Calculated properties

compound, space group, functional, remark, net moment per formula unit [μB]
Pt4NiAu, "P4/mmm, #123", DFT (LDA), -, 0.45
VMoTaO6, P42nm, MS0, "not the ground state; doubtful: the run may have ended in a false, metastable or unconverged electronic or spin state", 2.83